Computed values

1. C15 MgCu₂: DFT (PBEsol) unit cell volume 333.4 Å³, number of atoms in the cell 24, volume per atom 13.89 Å³
2. Ca2 F2 Li2 Se1 Te1 [P4mm]: DFT (PBEsol) conventional cell volume 143.9 Å³, number of atoms in the cell 8
3. As1 Te1 [F4̄3m]: PET-OMAD-S (machine-learned potential) unit cell volume (8 atoms) 280.4 Å³
4. Br6 Cs2 Pd1 [P3̄m1]: r²SCAN+rVV10 unit-cell volume 296.0 Å³, number of atoms in the cell 9, volume per atom 32.89 Å³
5. Al2 In2 Sr1 [Imm2]: DFT (PBE) unit cell volume 258.9 Å³, number of atoms in the cell 10
6. C1 Hf4 N3 [P6₃/mmc]: r2SCAN meta-GGA volume of the unit cell 191.5 Å³, number of formula units Z 2
7. Ge1 Mg1 P4 Si1 Zn1 [I4̄]: DFT (PBEsol) cell volume 324.3 Å³, number of formula units Z 2
8. Bi1 Pd2 Te3 [P3̄m1]: r²SCAN+rVV10 cell volume V (Z = 2) 301.3 Å³, volume per atom 25.11 Å³
9. Ga4TeSe2S [P3m1]: SevenNet-l3i5+D3(BJ) (machine-learned potential) unit cell volume 203.5 Å³, number of atoms in the cell 8
10. Nb1 Ni2 Si4 Zr1 [P4mm]: r2SCAN meta-GGA cell volume (8 atoms) 115.6 Å³
11. Cu2 O1 [I4/mmm]: r2SCAN meta-GGA volume of the conventional unit cell (Z = 2) 76.74 Å³
12. Fe1 H2 O2 [P3̄m1]: r²SCAN+U+rVV10 volume of the unit cell (5 atoms) 41.20 Å³